DFT results

MACE-MPA-0 (machine-learned potential) predicts that PbGe9 (I-4m2) has a conventional cell volume (20 atoms) of 499.4 Å³ and a volume per atom of 24.97 Å³.

CHGNet 0.3.0 (machine-learned potential) predicts that BaSiV2O8 (P-3m1) has a conventional cell volume (Z = 1) of 182.6 Å³ and a volume per atom of 15.21 Å³.

DFT-LDA gives InZnF5 (C2/c) a conventional cell volume (28 atoms) of 368.0 Å³.

PET-OMAD-S (machine-learned potential) gives AgAlTe2 (R-3m) a conventional cell volume (hexagonal axes) of 286.0 Å³ and a number of formula units Z of 3.

DFT-LDA gives fluorite-type CoSi2 (Fm-3m) a conventional cell volume (Z = 4) of 147.8 Å³.

GGA-PBE predicts that B2 CsBr has a conventional cell volume of 84.88 Å³ and a number of formula units Z of 1.

revTPSS predicts that TaTi5SiC3 (P3m1) has a conventional cell volume (Z = 1) of 132.7 Å³.

r²SCAN predicts that CdMg2Li9O3 (P-3m1) has a conventional cell volume (15 atoms) of 203.5 Å³.

r2SCAN+rVV10 gives AgRb2As (Cmcm) a conventional cell volume of 513.0 Å³ and a number of formula units Z of 4.

r²SCAN gives FeCuSn (F-43m) a conventional cell volume (Z = 4) of 207.0 Å³.

GGA-PBEsol predicts that SnSi3Ge2C2 (Cm) has a conventional cell volume of 263.0 Å³ and a number of atoms in the cell of 16.

r²SCAN predicts that Sn4Zr3Sb2 (C2) has a conventional cell volume (18 atoms) of 409.7 Å³.

GGA-PBEsol predicts that Cd3STe2 (P3m1) has a conventional cell volume of 183.6 Å³, a number of formula units Z of 1 and a volume per atom of 30.60 Å³.

GGA-PBEsol gives CoMoSi (P4/nmm) a conventional cell volume (Z = 2) of 74.51 Å³.

r2SCAN+rVV10 gives rhombohedral AlBiO3 (R3c) a conventional cell volume (hexagonal axes) of 329.4 Å³ and a number of atoms in the cell of 30.

DFT-LDA predicts that CaY2Pt2Au (I4mm) has a conventional cell volume (Z = 4) of 494.1 Å³ and a volume per atom of 20.59 Å³.

r²SCAN predicts that WMg3O6 (R-3) has a conventional cell volume (hexagonal axes, 60 atoms) of 651.0 Å³.

r²SCAN predicts that GaZn8Au4 (Pmm2) has a conventional cell volume (13 atoms) of 216.4 Å³ and a volume per atom of 16.65 Å³.

r²SCAN predicts that Cu3V (P63/mmc) (remark: not the ground state) has a conventional cell volume of 99.14 Å³, a number of atoms in the cell of 8 and a volume per atom of 12.39 Å³.

PET-OMat-S (machine-learned potential) gives TaRh8 (I4/mmm) a conventional cell volume of 259.7 Å³ and a number of formula units Z of 2.

r2SCAN+rVV10 gives Heusler SnCuRh2 a conventional cell volume of 231.0 Å³ and a number of atoms in the cell of 16.

GGA-PBEsol gives Mg2Cu2SiGeO8 (Imm2) a conventional cell volume of 274.2 Å³ and a number of formula units Z of 2.

PET-OMAD-S (machine-learned potential) gives AuAg4MgCa (I-4m2) a conventional cell volume of 265.8 Å³ and a number of formula units Z of 2.

RPBE gives CSi3 (R-3) (remark: doubtful: the cells may differ in a second way, such as a distortion that only some of them made, so their differences needn't come from the stated change) a conventional cell volume (hexagonal axes, Z = 6) of 330.8 Å³.

r2SCAN+rVV10 gives AuRb2I5 (I4mm) a conventional cell volume (Z = 2) of 670.4 Å³.

GGA-PBEsol predicts that Al3InN4 (Cm) has a conventional cell volume of 186.2 Å³ and a number of formula units Z of 2.

r²SCAN gives NaLiHgSiSe4 (I-4) a conventional cell volume of 417.8 Å³, a number of atoms in the cell of 16 and a volume per atom of 26.12 Å³.

PBE0 gives VOF2 (I4cm) a conventional cell volume (16 atoms) of 216.5 Å³.

r2SCAN+rVV10 predicts that Mo2Te3Se (Pm) has a conventional cell volume of 147.7 Å³ and a number of formula units Z of 1.

r²SCAN predicts that Ir3Co5P4 (P-42m) has a conventional cell volume (Z = 1) of 149.4 Å³.

r²SCAN gives Sn2Rh5La (Immm) a conventional cell volume of 300.6 Å³ and a number of atoms in the cell of 16.

r²SCAN gives La2Ni3Ga2 (Cmcm) a conventional cell volume of 520.0 Å³ and a number of atoms in the cell of 28.